Simulation summary

DFT-LDA gives ZnO (zinc monoxide) (P63/mmc) a conventional cell volume of 50.72 Å³ and a number of atoms in the cell of 4.
optB86b-vdW gives BaZnSi3 (I-4m2) a conventional cell volume (10 atoms) of 204.7 Å³.
r²SCAN gives Hf2V3Ru (R-3m) a conventional cell volume (hexagonal axes) of 289.6 Å³ and a number of formula units Z of 3.
GGA-PBEsol predicts that PtGe4 (Ccce) has a conventional cell volume of 350.9 Å³, a number of formula units Z of 4 and a volume per atom of 17.54 Å³.
MACE-MPA-0+D3(BJ) (machine-learned potential) predicts that Ga2AlN3 (P3m1) has a conventional cell volume (Z = 1) of 66.44 Å³.
GGA-PBE predicts that Sr2CrTaO6 (I4/m) has a conventional cell volume of 249.4 Å³, a number of atoms in the cell of 20 and a volume per atom of 12.47 Å³.
r2SCAN+D3(BJ) predicts that WMoSSe3 (Pm) has a conventional cell volume of 238.4 Å³ and a number of atoms in the cell of 12.
GGA-PBEsol predicts that AuCuIn2 (P-3m1) has a conventional cell volume (Z = 1) of 80.09 Å³ and a volume per atom of 20.02 Å³.
r2SCAN+rVV10 predicts that ZrVCr4 (F-43m) has a conventional cell volume (Z = 4) of 325.7 Å³.
r²SCAN gives MgMnB4 (Cmmm) a conventional cell volume of 208.8 Å³, a number of formula units Z of 4 and a volume per atom of 8.700 Å³.
PW91 predicts that γ-titanium monoaluminide (P4/mmm) has a conventional cell volume (2 atoms) of 32.70 Å³.
rVV10 gives scheelite-type lead tungsten oxide (I41/a) a conventional cell volume (24 atoms) of 371.3 Å³.